DFT results

When orthorhombic HfSeH2 (space group Pmn21) is calculated with r2SCAN meta-GGA, the conventional cell volume is 95.77 Å³ and the number of formula units Z is 2. We ran HSE06 hybrid DFT on monoclinic Sr2ZnNAs (space group P21/m) and found that its unit cell volume (Z = 2) is 227.9 Å³. When L12 TiZn3 is calculated with SevenNet-0 (machine-learned potential), the conventional cell volume is 60.58 Å³ and the number of formula units Z is 1. We ran LAK on Heusler Pd2ZrAl (space group Fm-3m) and found that its volume of the conventional unit cell (Z = 4) is 276.8 Å³ and its volume per atom is 17.30 Å³. When triclinic ZrTe2At2 (space group P-1) is calculated with r2SCAN+rVV10, the cell volume V (Z = 2) is 372.5 Å³ and the volume per atom is 37.25 Å³. We ran GGA-PBE on rhombohedral CdZrN2 (space group R-3m) and found that its volume of the conventional unit cell (hexagonal axes, Z = 3) is 157.8 Å³ and its volume per atom is 13.15 Å³. When tetragonal TaIrCo6 (space group P4/mmm) is calculated with r2SCAN meta-GGA (remark: doubtful), the volume of the unit cell is 95.98 Å³ and the number of formula units Z is 1. When L12 MgAg3 is calculated with GGA-PBE, the conventional cell volume is 72.05 Å³ and the number of formula units Z is 1. We ran PET-OMat-S (machine-learned potential) on tetragonal MgB2GeN4 (space group I-42m) and found that its unit cell volume (16 atoms) is 138.4 Å³ and its volume per atom is 8.650 Å³. We ran r2SCAN+rVV10 on monoclinic Bi3SeS3 (space group P21/m) and found that its volume of the conventional unit cell (14 atoms) is 394.1 Å³ and its volume per atom is 28.15 Å³. We ran OFR2 on rhombohedral Ta3Mo2 (space group R-3m) and found that its unit-cell volume (hexagonal axes) is 250.8 Å³, its number of atoms in the cell is 15 and its volume per atom is 16.72 Å³. When trigonal Cd2HgSTe2 (space group P3m1) is calculated with GGA-PBE, the volume of the conventional unit cell (Z = 1) is 200.5 Å³. When MgNiO2 (space group I41/amd) is calculated with AM05 (remark: not the ground state; doubtful), the conventional cell volume (Z = 4) is 143.8 Å³. We ran Stillinger-Weber (force field) on rhombohedral Cd3Zn2S5 (space group R3m) and found that its volume of the unit cell (hexagonal axes, 30 atoms) is 679.2 Å³. When LuTaO4 (space group I41/a) is calculated with r2SCAN meta-GGA, the volume of the unit cell is 284.5 Å³ and the number of atoms in the cell is 24. When tetragonal Li2AlH5 (space group P4/mmm) is calculated with PBEsol+D3(BJ), the unit-cell volume is 74.88 Å³ and the number of atoms in the cell is 8. We ran PBE+U on tetragonal PbTiO3 (space group P4mm) and found that its volume of the conventional unit cell (Z = 1) is 64.65 Å³ and its volume per atom is 12.93 Å³. We ran GGA-PBE on trigonal InAl7N8 (space group P3m1) and found that its unit cell volume is 180.1 Å³ and its number of formula units Z is 1. When orthorhombic NaLaGa4S8 (space group Fddd) is calculated with r2SCAN meta-GGA, the unit cell volume is 5100 Å³, the number of atoms in the cell is 224 and the volume per atom is 22.77 Å³. When rhombohedral Cd4Hg3Se3Te4 (space group R3m) is calculated with PET-OMAD-S (machine-learned potential), the conventional cell volume (hexagonal axes, 42 atoms) is 1333 Å³ and the volume per atom is 31.73 Å³. When monoclinic BiSb3S2Se2Te2 (space group Pm) is calculated with r2SCAN+D3(BJ), the cell volume V is 290.7 Å³ and the number of atoms in the cell is 10. We ran r2SCAN meta-GGA on tetragonal FrNa2AsSe4 (space group I-42m) and found that its unit cell volume is 528.8 Å³, its number of formula units Z is 2 and its volume per atom is 33.05 Å³. When tetragonal CaAl2Se4 (space group I-4) is calculated with GGA-PBE, the conventional cell volume is 384.0 Å³ and the number of formula units Z is 2. When SrPuO4 (space group C2/m) is calculated with r2SCAN+U, the unit cell volume is 163.8 Å³, the number of atoms in the cell is 12 and the volume per atom is 13.65 Å³.